- Rb2NaCrOF5 [Fmm2]: r2SCAN+U shifted to the HSE06 gap n_∞ 1.57, optical permittivity ε_opt 2.48, refractive index n (λ = 589 nm) 1.60, birefringence Δn at long wavelengths 0.168, birefringence at a wavelength of 589 nm 0.183, lowest photon energy with direct absorption coefficient α_dir ≥ 1 μm⁻¹ 2.66 eV
- Cs2UI2Cl4 [I4/mmm]: r2SCAN+U average net Bader charge per Cs atom 0.88 e, average net Bader charge per U atom 2.30 e, average net Bader charge per I atom -0.64 e, average net Bader charge per Cl atom -0.70 e
- intermetallic CaPt₂Zn₂ [I4/mmm, No. 139]: r2SCAN meta-GGA average net Bader charge per Ca atom 1.47 e, average net Bader charge per Pt atom -1.06 e, average net Bader charge per Zn atom 0.33 e
- ordered Mg₀.₄Cd₀.₄Zn₀.₂Se [Imm2, No. 44]: r2SCAN-L V/N 26.6 Å3/atom
- barium calcium gold silicide BaCaAuSi₃ [Fmmm, No. 69]: r2SCAN meta-GGA barium electric field gradient (V_zz) -3.28 ×10²¹ V/m², EFG asymmetry (Ba) 0.47, modulus of the barium nuclear quadrupole coupling e²Qq/h 18.7 MHz, max. NQR freq. (Ba) 9.68 MHz, calcium electric field gradient (V_zz) -0.69 ×10²¹ V/m², EFG asymmetry (Ca) 0.33
- AlAsS3 [C2/m]: r2SCAN+rVV10 specific heat capacity at constant volume c_V (T = 298 K) 0.549 J g⁻¹ K⁻¹
- Zr₄SnC₂Bi [P6̄m2, No. 187]: r2SCAN meta-GGA average net Bader charge per Zr atom 1.60 e, average net Bader charge per Sn atom -1.01 e, average net Bader charge per C atom -2.23 e, average net Bader charge per Bi atom -0.93 e
- dysprosium bismuth bromide DyBiBr₆ [C2, No. 5]: r2SCAN+rVV10 (remark: 4f levels left out) calculated bandgap energy 3.91 eV
- lutetium uranium oxide Lu₃U₂O₁₀ [C2/m, No. 12]: r2SCAN+U shifted to the HSE06 gap optical permittivity ε_opt 6.44, birefringence Δn at long wavelengths 0.673, birefringence at a wavelength of 589 nm 0.516, lowest photon energy with direct absorption coefficient α_dir ≥ 1 μm⁻¹ 1.76 eV, calculated absorption edge offset above E_g 0.15 eV, lowest photon energy with direct absorption coefficient α_dir ≥ 10 μm⁻¹ 1.77 eV
- tantalum vanadium carbide Ta₂VC₃ [P3̄m1, No. 164]: PET-OMAD-S (machine-learned potential) K_0 302 GPa
- C₉H₁₂N₂O₂S [P2₁, No. 4]: r2SCAN+rVV10 calculated minimum direct energy gap 4.53 eV
- Ag7Nb(SO4)6 [R-3]: r2SCAN meta-GGA first-neighbor distance r(S–O) 1.46 angstrom, first-neighbor distance r(Nb–O) 1.96 angstrom, first-neighbor distance r(Ag–O) 2.42 angstrom